Calculated properties

According to PBEsol, AcOCl [No. 129] has a volume of the unit cell of 124.7 Å³ and a number of atoms in the cell of 6.
At the PBEsol level, CuGeSiP3 [No. 8] shows a volume of the unit cell of 440.8 Å³ and a number of formula units Z of 4.
According to r2SCAN+D3, TbFeO3 [Pnma] has a volume of the unit cell of 223.6 Å³ and a number of formula units Z of 4.
At the HSEsol level, Sn2ZnBaSe6 [No. 1] shows a volume of the unit cell (10 atoms) of 284.6 Å³ and a volume per atom of 28.46 Å³.